Simulation summary

## PbTl3Cs2 (C2/c)
r2SCAN results
field gradient Vzz (Cs): 6.26 ×10²¹ V/m²
field gradient's asymmetry (Cs): 0.24
quadrupole coupling size (Cs): 0.519 MHz
highest NQR line (Cs): 0.111 MHz
field gradient Vzz (Pb): -20.4 ×10²¹ V/m²
field gradient's asymmetry (Pb): 0.37

## AlGa2Cu2Ba (Cmcm)
r2SCAN results
field gradient Vzz (Ba): -11.2 ×10²¹ V/m²
field gradient's asymmetry (Ba): 0.08
quadrupole coupling size (Ba): 63.9 MHz
highest NQR line (Ba): 32.0 MHz
field gradient Vzz (Cu): -1.66 ×10²¹ V/m²
field gradient's asymmetry (Cu): 0.64

## PtRhCa6Sr2 (Fm-3m)
r2SCAN results
field gradient Vzz (Sr): 0.00 ×10²¹ V/m²
field gradient Vzz (Ca): -4.31 ×10²¹ V/m²
field gradient's asymmetry (Ca): 0.00
quadrupole coupling size (Ca): 4.25 MHz
highest NQR line (Ca): 0.910 MHz
field gradient Vzz (Rh): 0.00 ×10²¹ V/m²

## Ca2H3B5O11 (C2)
r2SCAN results
field gradient Vzz (Ca): -1.91 ×10²¹ V/m²
field gradient's asymmetry (Ca): 0.46
quadrupole coupling size (Ca): 1.88 MHz
highest NQR line (Ca): 0.395 MHz

## U3RbO9 (Cmmm)
r2SCAN+U results
field gradient Vzz (Rb): 2.27 ×10²¹ V/m²
field gradient's asymmetry (Rb): 0.10
quadrupole coupling size (Rb): 7.32 MHz
highest NQR line (Rb): 3.66 MHz

## Pb2CdO2F2 (C2/m)
r2SCAN+rVV10 results
field gradient Vzz (Pb): 29.0 ×10²¹ V/m²
field gradient's asymmetry (Pb): 0.95
field gradient Vzz (Cd): -19.3 ×10²¹ V/m²
field gradient's asymmetry (Cd): 0.42
field gradient Vzz (O): -1.92 ×10²¹ V/m²
field gradient's asymmetry (O): 0.35

## Sn2Rh2Hf (Pmmn)
r2SCAN results
field gradient Vzz (Hf): -16.9 ×10²¹ V/m²
field gradient's asymmetry (Hf): 0.71
quadrupole coupling size (Hf): 1375 MHz
highest NQR line (Hf): 279 MHz

## Pt2Mg5Y (Immm)
r2SCAN results
field gradient Vzz (Y): 11.8 ×10²¹ V/m²
field gradient's asymmetry (Y): 0.01

## aluminogermanate sodalite Al3Na4Ge3O12Br
r2SCAN results
field gradient Vzz (Na): 0.182 ×10²¹ V/m²
field gradient's asymmetry (Na): 0.00
quadrupole coupling size (Na): 0.458 MHz
highest NQR line (Na): 0.229 MHz
field gradient Vzz (Al): -0.043 ×10²¹ V/m²
field gradient's asymmetry (Al): 0.00

## Sr3Al2Si4 (C2/m)
r2SCAN results
field gradient Vzz (Al): 1.77 ×10²¹ V/m²
field gradient's asymmetry (Al): 0.86
quadrupole coupling size (Al): 6.29 MHz
highest NQR line (Al): 1.70 MHz

## Ca2ScAlO (P4/mmm)
r2SCAN results
field gradient Vzz (O): 2.31 ×10²¹ V/m²
field gradient's asymmetry (O): 0.00
quadrupole coupling size (O): 1.43 MHz
highest NQR line (O): 0.429 MHz

## Ta2Al2Sr4Li2ON8 (P2_1/c)
r2SCAN results
field gradient Vzz (Li): -0.26 ×10²¹ V/m²
field gradient's asymmetry (Li): 0.08
quadrupole coupling size (Li): 0.250 MHz
highest NQR line (Li): 0.125 MHz
field gradient Vzz (Al): 0.88 ×10²¹ V/m²
field gradient's asymmetry (Al): 0.53

## Al2Ga2Rh3 (R-3m)
r2SCAN results
field gradient Vzz (Ga): -6.54 ×10²¹ V/m²
field gradient's asymmetry (Ga): 0.00
quadrupole coupling size (Ga): 27.1 MHz
highest NQR line (Ga): 13.5 MHz
field gradient Vzz (Al): 2.02 ×10²¹ V/m²
field gradient's asymmetry (Al): 0.00

## BiRuY3 (P2_1/m)
r2SCAN+rVV10 results
field gradient Vzz (Ru): -6.23 ×10²¹ V/m²
field gradient's asymmetry (Ru): 0.43
quadrupole coupling size (Ru): 69.3 MHz
highest NQR line (Ru): 20.1 MHz
field gradient Vzz (Bi): 21.1 ×10²¹ V/m²
field gradient's asymmetry (Bi): 0.76

## Rb2Cu3RhF12 (R-3m)
r2SCAN+U results
field gradient Vzz (Rb): 0.50 ×10²¹ V/m²
field gradient's asymmetry (Rb): 0.23
quadrupole coupling size (Rb): 1.61 MHz
highest NQR line (Rb): 0.814 MHz
field gradient Vzz (Cu): -21.3 ×10²¹ V/m²
field gradient's asymmetry (Cu): 0.09

## Ru6Ta5Ti (Immm)
r2SCAN results
field gradient Vzz (Ti): 1.48 ×10²¹ V/m²
field gradient's asymmetry (Ti): 0.61
quadrupole coupling size (Ti): 8.85 MHz
highest NQR line (Ti): 1.82 MHz

## ordered Cd0.5Zn0.5Se2C2N2 (I-4)
r2SCAN results
field gradient Vzz (Se): 55.0 ×10²¹ V/m²
field gradient's asymmetry (Se): 0.45

## Rh2Sr2As2N (C2/m)
r2SCAN results
field gradient Vzz (Sr): -2.30 ×10²¹ V/m²
field gradient's asymmetry (Sr): 0.71
quadrupole coupling size (Sr): 17.0 MHz
highest NQR line (Sr): 2.71 MHz
field gradient Vzz (Rh): 2.48 ×10²¹ V/m²
field gradient's asymmetry (Rh): 0.22

## KAuZrSe3 (P21/m)
r2SCAN+rVV10 results
field gradient Vzz (K): -0.81 ×10²¹ V/m²
field gradient's asymmetry (K): 0.25
quadrupole coupling size (K): 1.18 MHz
highest NQR line (K): 0.596 MHz
field gradient Vzz (Zr): -4.76 ×10²¹ V/m²
field gradient's asymmetry (Zr): 0.49

## Ga2Rh4FeSc (P4/mmm)
r2SCAN results
field gradient Vzz (Sc): 0.21 ×10²¹ V/m²
field gradient's asymmetry (Sc): 0.00
quadrupole coupling size (Sc): 1.13 MHz
highest NQR line (Sc): 0.243 MHz
field gradient Vzz (Fe): 2.51 ×10²¹ V/m²
field gradient's asymmetry (Fe): 0.00

## Ca10P6O24S (P-3)
r2SCAN results
field gradient Vzz (P): -0.64 ×10²¹ V/m²
field gradient's asymmetry (P): 0.88
field gradient Vzz (S): 4.90 ×10²¹ V/m²
field gradient's asymmetry (S): 0.00
quadrupole coupling size (S): 8.23 MHz
highest NQR line (S): 4.11 MHz

## NpZnF6 (Fm-3m)
r2SCAN+U results
field gradient Vzz (Zn): 0.00 ×10²¹ V/m²
field gradient Vzz (Np): 0.00 ×10²¹ V/m²
field gradient Vzz (F): 8.35 ×10²¹ V/m²
field gradient's asymmetry (F): 0.00

## lithium sodium tetraborate (Fdd2)
r2SCAN results
field gradient Vzz (Na): 1.03 ×10²¹ V/m²
field gradient's asymmetry (Na): 0.97
quadrupole coupling size (Na): 2.60 MHz
highest NQR line (Na): 1.49 MHz
field gradient Vzz (Li): 0.054 ×10²¹ V/m²
field gradient's asymmetry (Li): 0.80

## Sr2FeWO6 (P21/c)
r2SCAN+U results
field gradient Vzz (Sr): -3.70 ×10²¹ V/m²
field gradient's asymmetry (Sr): 0.57
quadrupole coupling size (Sr): 27.3 MHz
highest NQR line (Sr): 4.42 MHz
field gradient Vzz (Fe): 16.5 ×10²¹ V/m²
field gradient's asymmetry (Fe): 0.22

## Y2Ni2Ag (Cmmm)
r2SCAN results
field gradient Vzz (Y): 3.59 ×10²¹ V/m²
field gradient's asymmetry (Y): 0.85
field gradient Vzz (Ni): 4.84 ×10²¹ V/m²
field gradient's asymmetry (Ni): 0.35
quadrupole coupling size (Ni): 19.0 MHz
highest NQR line (Ni): 9.66 MHz

## Ti2SnO6 (P-31m)
r2SCAN results
field gradient Vzz (Ti): 1.35 ×10²¹ V/m²
field gradient's asymmetry (Ti): 0.00
quadrupole coupling size (Ti): 8.05 MHz
highest NQR line (Ti): 1.73 MHz
field gradient Vzz (Sn): -0.77 ×10²¹ V/m²
field gradient's asymmetry (Sn): 0.00

## Pb3Br5Cl (C2/m)
r2SCAN+rVV10 results
field gradient Vzz (Cl): -7.74 ×10²¹ V/m²
field gradient's asymmetry (Cl): 0.52
quadrupole coupling size (Cl): 15.3 MHz
highest NQR line (Cl): 7.99 MHz

## Ti2Mg (Cmcm)
r2SCAN results
field gradient Vzz (Mg): 0.90 ×10²¹ V/m²
field gradient's asymmetry (Mg): 0.74
quadrupole coupling size (Mg): 4.35 MHz
highest NQR line (Mg): 1.20 MHz

## Ni3SrGe2 (P6_3/mmc)
r2SCAN results
field gradient Vzz (Sr): -3.91 ×10²¹ V/m²
field gradient's asymmetry (Sr): 0.00
quadrupole coupling size (Sr): 28.8 MHz
highest NQR line (Sr): 4.80 MHz
field gradient Vzz (Ge): 1.73 ×10²¹ V/m²
field gradient's asymmetry (Ge): 0.00

## Ca4Co3In16 (P4/mmm)
r2SCAN results
field gradient Vzz (Ca): -0.66 ×10²¹ V/m²
field gradient's asymmetry (Ca): 0.37
quadrupole coupling size (Ca): 0.651 MHz
highest NQR line (Ca): 0.138 MHz

## CuP4N7 (Pmn2_1)
r2SCAN results
field gradient Vzz (Cu): 11.5 ×10²¹ V/m²
field gradient's asymmetry (Cu): 0.04
quadrupole coupling size (Cu): 61.4 MHz
highest NQR line (Cu): 30.7 MHz

## Y2GeO5 (C2/c)
r2SCAN results
field gradient Vzz (Ge): 4.12 ×10²¹ V/m²
field gradient's asymmetry (Ge): 0.80
quadrupole coupling size (Ge): 19.5 MHz
highest NQR line (Ge): 3.08 MHz